First-principles data

Task: estimate the DFT (r2SCAN) result for W7C3 in P63, #173.
Answer: formation enthalpy 0.01 eV/atom

Q: What does DFT (r2SCAN) give for AlVO4 in P-1, #2?
A: The theoretical band-gap energy is 3.49 eV.

Task: estimate the hybrid DFT (HSE06) result for Bi2Se3 in P21/m (-3% biaxial strain in the (100) plane).
Answer: theoretical lowest direct bandgap 1.580 eV, elastic strain energy 10.46 meV per atom and mean biaxial stress (tension positive) -1.708 GPa
In experiments on unstrained Bi2Se3 (tetradymite, R-3m), the band gap is 0.27 eV (298 K).

Q: What does r²SCAN+rVV10 give for KYTe2 in R-3m (at 300 K)?
A: The frequency at which the normalised accumulated lattice thermal conductivity reaches 50% is 58 cm-1 and the frequency at which the normalised accumulated lattice thermal conductivity reaches 90% is 109 cm-1.